DFT results

Task: estimate the r2SCAN result for CaCu₆Sb₂ (P4/mmm).
Answer: formation energy relative to the convex hull 96 meV atom⁻¹, atomisation energy per atom 3.56 eV per atom, DOS(E_F) 0.31 per eV per atom, bare linear specific-heat coefficient γ_b 6.48 mJ/(mol K²), ρ 7.04 g/cm³ and DFT+SOC formation energy -0.167 eV per atom

Task: estimate the r2SCAN result for NbW₂ (I4/mmm).
Answer: formation energy relative to the convex hull 1 meV atom⁻¹, atomisation energy per atom 7.52 eV per atom, DOS(E_F) 0.36 per eV per atom, bare linear specific-heat coefficient γ_b 2.58 mJ/(mol K²), ρ 15.44 g/cm³ and DFT+SOC formation energy -0.046 eV per atom

Task: estimate the r2SCAN result for TiAl₇ (Fm-3m).
Answer: formation energy relative to the convex hull 70 meV atom⁻¹, atomisation energy per atom 3.88 eV per atom, DOS(E_F) 0.61 per eV per atom, bare linear specific-heat coefficient γ_b 11.60 mJ/(mol K²) and ρ 3.10 g/cm³

Q: What does r2SCAN give for Sr3In2Ga2 (C2/m)?
A: The formation energy relative to the convex hull is 18 meV atom⁻¹, the atomisation energy per atom is 2.83 eV per atom, the DOS(E_F) is 0.36 per eV per atom, the bare linear specific-heat coefficient γ_b is 5.95 mJ/(mol K²) and the ρ is 4.82 g/cm³.

Task: estimate the r2SCAN result for Zr₆Ni₂N (C2/m).
Answer: formation energy relative to the convex hull 11 meV atom⁻¹, atomisation energy per atom 6.03 eV per atom, DOS(E_F) 0.72 per eV per atom, bare linear specific-heat coefficient γ_b 15.39 mJ/(mol K²) and ρ 6.96 g/cm³

Q: What does r2SCAN+U give for Cu₃Mn₃Te₂O₁₆ (Cm)?
A: The formation energy relative to the convex hull is 83 meV atom⁻¹, the DOS(E_F) is 0.18 per eV per atom, the bare linear specific-heat coefficient γ_b is 10.1 mJ/(mol K²), the ρ is 5.40 g/cm³ and the DFT+SOC formation energy is -1.189 eV per atom.

Q: What does r2SCAN give for BaGa₃Sn (I4mm)?
A: The formation energy relative to the convex hull is 18 meV atom⁻¹, the atomisation energy per atom is 3.23 eV per atom, the DOS(E_F) is 0.23 per eV per atom, the bare linear specific-heat coefficient γ_b is 2.70 mJ/(mol K²), the ρ is 6.19 g/cm³ and the DFT+SOC formation energy is -0.469 eV per atom.

Q: What does r2SCAN give for MnFe₂GaN (C2/m)?
A: The formation energy relative to the convex hull is 145 meV atom⁻¹, the atomisation energy per atom is 4.24 eV per atom, the DOS(E_F) is 0.52 per eV per atom, the bare linear specific-heat coefficient γ_b is 6.15 mJ/(mol K²) and the ρ is 7.22 g/cm³.

Task: estimate the r2SCAN result for ZrRhPdPt (Pmmm).
Answer: formation energy relative to the convex hull 18 meV atom⁻¹, atomisation energy per atom 6.14 eV per atom, DOS(E_F) 0.82 per eV per atom, bare linear specific-heat coefficient γ_b 7.72 mJ/(mol K²), ρ 13.05 g/cm³ and DFT+SOC formation energy -0.905 eV per atom

Task: estimate the r2SCAN result for Cu₂Cl₃ (Cc).
Answer: formation energy relative to the convex hull 27 meV atom⁻¹, atomisation energy per atom 3.02 eV per atom, DOS(E_F) 0.71 per eV per atom, bare linear specific-heat coefficient γ_b 8.40 mJ/(mol K²) and ρ 3.51 g/cm³

Task: estimate the r2SCAN result for AgAu₇ (Fm-3m).
Answer: formation energy relative to the convex hull 1 meV atom⁻¹, atomisation energy per atom 3.38 eV per atom, DOS(E_F) 0.26 per eV per atom, bare linear specific-heat coefficient γ_b 4.80 mJ/(mol K²), ρ 17.65 g/cm³ and DFT+SOC formation energy -0.028 eV per atom

Task: estimate the r2SCAN+U result for NaCu2CoF6 (P1).
Answer: formation energy relative to the convex hull 85 meV atom⁻¹, DOS(E_F) 0.27 per eV per atom, bare linear specific-heat coefficient γ_b 6.3 mJ/(mol K²) and ρ 4.43 g/cm³